Simulation summary

Crystal; Symmetry; Method; Result
UNbB4; P6/mmm; DFT-r2SCAN; "energy above the ground-state hull 0.0 meV per atom; cohesive energy Ec 6.89 eV/atom; electronic density of states at the Fermi level N(EF) 0.37 per eV per atom; band-structure Sommerfeld coefficient γ_band 5.28 mJ/(mol K²); ρ 10.18 g/cm3; spin-orbit-corrected formation energy per atom -0.796 eV/atom"
LaYCu2GeSi; P3m1; DFT-r2SCAN; "energy above the ground-state hull 7 meV per atom; cohesive energy Ec 4.80 eV/atom; electronic density of states at the Fermi level N(EF) 0.27 per eV per atom; band-structure Sommerfeld coefficient γ_band 3.78 mJ/(mol K²); ρ 6.23 g/cm3"
Ti2Cu3; I4/mmm; DFT-r2SCAN; "energy above the ground-state hull 40 meV per atom; cohesive energy Ec 4.31 eV/atom; electronic density of states at the Fermi level N(EF) 0.53 per eV per atom; band-structure Sommerfeld coefficient γ_band 6.20 mJ/(mol K²); ρ 6.97 g/cm3"
AgAu5Zn4; P4/mmm; DFT-r2SCAN; "energy above the ground-state hull 8 meV per atom; cohesive energy Ec 2.78 eV/atom; electronic density of states at the Fermi level N(EF) 0.24 per eV per atom; band-structure Sommerfeld coefficient γ_band 5.6 mJ/(mol K²); ρ 14.08 g/cm3; spin-orbit-corrected formation energy per atom -0.201 eV/atom"
LaRh3Ge2; P6/mmm; DFT-r2SCAN; "energy above the ground-state hull 21 meV per atom; cohesive energy Ec 5.56 eV/atom; electronic density of states at the Fermi level N(EF) 0.25 per eV per atom; band-structure Sommerfeld coefficient γ_band 3.60 mJ/(mol K²); ρ 9.38 g/cm3"
Cu2GaSe2S; Cc; DFT-r2SCAN; "energy above the ground-state hull 2 meV per atom; cohesive energy Ec 3.61 eV/atom; electronic density of states at the Fermi level N(EF) 0.48 per eV per atom; band-structure Sommerfeld coefficient γ_band 6.78 mJ/(mol K²); ρ 5.30 g/cm3"
YPd15Sn4; P4/mmm; DFT-r2SCAN; "energy above the ground-state hull 2 meV per atom; cohesive energy Ec 4.51 eV/atom; electronic density of states at the Fermi level N(EF) 0.13 per eV per atom; band-structure Sommerfeld coefficient γ_band 6.2 mJ/(mol K²); ρ 11.04 g/cm3; spin-orbit-corrected formation energy per atom -0.569 eV/atom"
Ba4AgIn3; P4/mmm; DFT-r2SCAN; "energy above the ground-state hull 56 meV per atom; cohesive energy Ec 2.72 eV/atom; electronic density of states at the Fermi level N(EF) 0.71 per eV per atom; band-structure Sommerfeld coefficient γ_band 13.44 mJ/(mol K²); ρ 5.52 g/cm3"
YMg5Pd2; Immm; DFT-r2SCAN; "energy above the ground-state hull 48 meV per atom; cohesive energy Ec 3.04 eV/atom; electronic density of states at the Fermi level N(EF) 0.46 per eV per atom; band-structure Sommerfeld coefficient γ_band 8.72 mJ/(mol K²); ρ 4.17 g/cm3"
TiCrAl6; P4/mmm; DFT-r2SCAN; "energy above the ground-state hull 9 meV per atom; cohesive energy Ec 4.03 eV/atom; electronic density of states at the Fermi level N(EF) 0.35 per eV per atom; band-structure Sommerfeld coefficient γ_band 6.64 mJ/(mol K²); ρ 3.59 g/cm3"
SrIr2Zn3; P6/mmm; DFT-r2SCAN; "energy above the ground-state hull 0.0 meV per atom; cohesive energy Ec 3.79 eV/atom; electronic density of states at the Fermi level N(EF) 0.41 per eV per atom; band-structure Sommerfeld coefficient γ_band 5.82 mJ/(mol K²); ρ 10.38 g/cm3; spin-orbit-corrected formation energy per atom -0.368 eV/atom"
V2W; P-3m1; DFT-r2SCAN; "energy above the ground-state hull 0.0 meV per atom; cohesive energy Ec 5.83 eV/atom; electronic density of states at the Fermi level N(EF) 1.12 per eV per atom; band-structure Sommerfeld coefficient γ_band 7.95 mJ/(mol K²); ρ 11.18 g/cm3; spin-orbit-corrected formation energy per atom -0.051 eV/atom"
Ca5AuSn4; P4/mmm; DFT-r2SCAN; "energy above the ground-state hull 54 meV per atom; cohesive energy Ec 3.41 eV/atom; electronic density of states at the Fermi level N(EF) 0.37 per eV per atom; band-structure Sommerfeld coefficient γ_band 8.7 mJ/(mol K²); ρ 5.37 g/cm3; spin-orbit-corrected formation energy per atom -0.719 eV/atom"
YWC2; Pnma; DFT-r2SCAN; "energy above the ground-state hull 6 meV per atom; cohesive energy Ec 7.21 eV/atom; electronic density of states at the Fermi level N(EF) 0.28 per eV per atom; band-structure Sommerfeld coefficient γ_band 2.64 mJ/(mol K²); ρ 9.46 g/cm3; spin-orbit-corrected formation energy per atom -0.370 eV/atom"
Cu3Si2; R-3m; DFT-r2SCAN; "energy above the ground-state hull 184 meV per atom; cohesive energy Ec 4.08 eV/atom; electronic density of states at the Fermi level N(EF) 0.26 per eV per atom; band-structure Sommerfeld coefficient γ_band 3.10 mJ/(mol K²); ρ 6.72 g/cm3"
Mg3IrAl3Ge2; P-62m; DFT-r2SCAN; "energy above the ground-state hull 70 meV per atom; cohesive energy Ec 3.86 eV/atom; electronic density of states at the Fermi level N(EF) 0.43 per eV per atom; band-structure Sommerfeld coefficient γ_band 9.09 mJ/(mol K²); ρ 5.21 g/cm3; spin-orbit-corrected formation energy per atom -0.430 eV/atom"
BaPd2Zn2; I4/mmm; DFT-r2SCAN; "energy above the ground-state hull 58 meV per atom; cohesive energy Ec 3.16 eV/atom; electronic density of states at the Fermi level N(EF) 0.34 per eV per atom; band-structure Sommerfeld coefficient γ_band 3.95 mJ/(mol K²); ρ 7.54 g/cm3"
Ti2Ta3Nb; P21/m; DFT-r2SCAN; "energy above the ground-state hull 62 meV per atom; cohesive energy Ec 6.55 eV/atom; electronic density of states at the Fermi level N(EF) 1.39 per eV per atom; band-structure Sommerfeld coefficient γ_band 19.62 mJ/(mol K²); ρ 11.36 g/cm3; spin-orbit-corrected formation energy per atom 0.053 eV/atom"
Sn6Te3Se2S; C2/m; r2SCAN+rVV10; "energy above the ground-state hull 42 meV per atom; cohesive energy Ec 3.41 eV/atom; electronic density of states at the Fermi level N(EF) 0.004 per eV per atom; band-structure Sommerfeld coefficient γ_band 0.1 mJ/(mol K²); ρ 6.20 g/cm3; spin-orbit-corrected formation energy per atom -0.334 eV/atom"
LaRh; Pnma; DFT-r2SCAN; "energy above the ground-state hull 62 meV per atom; cohesive energy Ec 5.44 eV/atom; electronic density of states at the Fermi level N(EF) 0.34 per eV per atom; band-structure Sommerfeld coefficient γ_band 1.60 mJ/(mol K²); ρ 8.49 g/cm3"
Sc2NiGa; Fm-3m; DFT-r2SCAN; "energy above the ground-state hull 52 meV per atom; cohesive energy Ec 4.44 eV/atom; electronic density of states at the Fermi level N(EF) 0.57 per eV per atom; band-structure Sommerfeld coefficient γ_band 5.36 mJ/(mol K²); ρ 5.26 g/cm3"
Sc8Co2Ag; Imm2; DFT-r2SCAN; "energy above the ground-state hull 30 meV per atom; cohesive energy Ec 4.19 eV/atom; electronic density of states at the Fermi level N(EF) 0.59 per eV per atom; band-structure Sommerfeld coefficient γ_band 15.4 mJ/(mol K²); ρ 4.36 g/cm3"
Ag4Au2Ga; Cmmm; DFT-r2SCAN; "energy above the ground-state hull 84 meV per atom; cohesive energy Ec 3.04 eV/atom; electronic density of states at the Fermi level N(EF) 0.27 per eV per atom; band-structure Sommerfeld coefficient γ_band 4.41 mJ/(mol K²); ρ 11.57 g/cm3; spin-orbit-corrected formation energy per atom -0.018 eV/atom"
Sc3Mg7; C2/m; DFT-r2SCAN; "energy above the ground-state hull 8 meV per atom; cohesive energy Ec 2.43 eV/atom; electronic density of states at the Fermi level N(EF) 0.70 per eV per atom; band-structure Sommerfeld coefficient γ_band 16.5 mJ/(mol K²); ρ 2.22 g/cm3"
MnPd3Pt4; I4/mmm; DFT-r2SCAN; "energy above the ground-state hull 7 meV per atom; cohesive energy Ec 5.05 eV/atom; electronic density of states at the Fermi level N(EF) 0.97 per eV per atom; band-structure Sommerfeld coefficient γ_band 18.24 mJ/(mol K²); ρ 15.97 g/cm3; spin-orbit-corrected formation energy per atom -0.256 eV/atom"
MgTa4Ir5; P4/mmm; DFT-r2SCAN; "energy above the ground-state hull 45 meV per atom; cohesive energy Ec 7.53 eV/atom; electronic density of states at the Fermi level N(EF) 0.75 per eV per atom; band-structure Sommerfeld coefficient γ_band 17.8 mJ/(mol K²); ρ 18.06 g/cm3; spin-orbit-corrected formation energy per atom -0.618 eV/atom"
Hf9Ni11; I4/m; DFT-r2SCAN; "energy above the ground-state hull 76 meV per atom; cohesive energy Ec 5.85 eV/atom; electronic density of states at the Fermi level N(EF) 0.50 per eV per atom; band-structure Sommerfeld coefficient γ_band 23.4 mJ/(mol K²); ρ 12.17 g/cm3; spin-orbit-corrected formation energy per atom -0.434 eV/atom"
Y2MnPt3Al4; P-4m2; DFT-r2SCAN; "energy above the ground-state hull 35 meV per atom; cohesive energy Ec 5.31 eV/atom; electronic density of states at the Fermi level N(EF) 0.52 per eV per atom; band-structure Sommerfeld coefficient γ_band 12.3 mJ/(mol K²); ρ 8.38 g/cm3; spin-orbit-corrected formation energy per atom -1.021 eV/atom"
Ti2CrNi9; P4/mmm; DFT-r2SCAN; "energy above the ground-state hull 28 meV per atom; cohesive energy Ec 4.84 eV/atom; electronic density of states at the Fermi level N(EF) 0.72 per eV per atom; band-structure Sommerfeld coefficient γ_band 20.3 mJ/(mol K²); ρ 8.30 g/cm3"
Ag2Au2Zn7; C2/m; DFT-r2SCAN; "energy above the ground-state hull 32 meV per atom; cohesive energy Ec 2.19 eV/atom; electronic density of states at the Fermi level N(EF) 0.23 per eV per atom; band-structure Sommerfeld coefficient γ_band 5.9 mJ/(mol K²); ρ 10.63 g/cm3; spin-orbit-corrected formation energy per atom -0.117 eV/atom"
LaYIn; P63/mmc; DFT-r2SCAN; "energy above the ground-state hull 26 meV per atom; cohesive energy Ec 3.96 eV/atom; electronic density of states at the Fermi level N(EF) 0.94 per eV per atom; band-structure Sommerfeld coefficient γ_band 6.66 mJ/(mol K²); ρ 6.18 g/cm3"
Ca6Mg2P; Fm-3m; DFT-r2SCAN; "energy above the ground-state hull 81 meV per atom; cohesive energy Ec 2.48 eV/atom; electronic density of states at the Fermi level N(EF) 0.77 per eV per atom; band-structure Sommerfeld coefficient γ_band 16.38 mJ/(mol K²); ρ 1.66 g/cm3"